Calculated properties

compound & symmetry & theory & remark & B0 [GPa] & measured \\
\hline
NiAuZn6 & P4/mmm & DFT (r2SCAN) & - & 125 & - \\
Mn2N & P-31m & MACE-MPA-0 (machine-learned potential) & - & 101 & - \\
rhombohedral BaTi4P6O24 & R-3 & DFT (r2SCAN) & - & 70 & - \\
trigonal Mg-Zn compound Mg7Zn2 & P-3m1 & DFT (r2SCAN) & - & 44 & - \\
PtPd6Cd & P4/mmm & PET-OMat-S (machine-learned potential) & - & 156 & - \\
half-Heusler IrMnSb & - & DFT (r2SCAN) & - & 138 & - \\
LaFeGa6 & P4/mmm & DFT (r2SCAN) & - & 84 & - \\
orthorhombic AlKSiSe4 & I222 & r2SCAN+rVV10 & - & 20 & - \\
Sb2O(SO4)2 & P41212 & DFT (r2SCAN) & - & 20 & - \\
rhombohedral lithium iron germanide LiFe6Ge4 & R-3m & DFT (r2SCAN) & - & 125 & - \\
Mn3In2F8 & C2/m & r2SCAN+U+rVV10 & - & 20 & - \\
Mg7Au2Ga & P3m1 & DFT (r2SCAN) & - & 57 & - \\
rutile FeF2 & P42/mnm & r2SCAN+U & - & 108 & bulk modulus = 100 GPa (rutile, single crystal, 298 K, isothermal, high-pressure X-ray diffraction) \\
hexagonal Pt-Cu-Al compound Pt2Cu3Al3 & P-62m & DFT-PBEsol & - & 163 & - \\
tetragonal Ag-Ni-Ga compound AgNi2Ga & P4/mmm & hybrid DFT (HSE06) & - & 154 & - \\
HfIr2Zn & P4/mmm & DFT-PBEsol & - & 233 & - \\
2H-stannic sulfide & P-3m1 & r2SCAN+D4, under hydrostatic pressure & - & 23 & bulk modulus = 29 GPa (berndtite, single crystal, isothermal, linear P-V fit to 5 GPa, static compression) \\
orthorhombic barium yttrium indium selenide Ba2YInSe5 & Cmc21 & DFT (r2SCAN) & - & 37 & - \\
CrSbO4 & I41md & r2SCAN+U & - & 218 & - \\
monoclinic C3H3F3LiNO3S & P21/c & r2SCAN+rVV10 & - & 13 & - \\
monoclinic nickel cobalt selenide NiCoSe4 & C2/m & r2SCAN+rVV10 & - & 63 & - \\
Li2CuAsS4 & I-42m & DFT (LDA) & - & 52 & - \\
chalcopyrite NaPN2 & - & r2SCAN+rVV10 & - & 145 & - \\
rhombohedral Bi3SbSeTe5 & R3m & PET-OMat-S+D3(BJ) (machine-learned potential) & - & 34 & - \\
ZrAs & Fm-3m & DFT (r2SCAN) & - & 126 & - \\
BiScO4 & Cmmm & DFT (r2SCAN) & - & 166 & - \\
CaPd2SiP & I4mm & DFT (r2SCAN) & - & 121 & - \\
CrPd4 & I4/m & MACE-MPA-0 (machine-learned potential) & not the ground state & 150 & - \\
monoclinic Cd2PCl2 & P21/c & r2SCAN+rVV10 & - & 48 & - \\
TbRh3B2 & P6/mmm & DFT (r2SCAN) & - & 227 & - \\
Sc6As3P2Se & C2/m & DFT (r2SCAN) & - & 95 & - \\
Zr5Al2C3 & R-3m & PET-OMAD-S (machine-learned potential) & - & 124 & - \\